First-principles data

formula; space group; method; compression modulus [GPa]
GeSi2Se6; Fdd2, no. 43; r2SCAN+rVV10; 22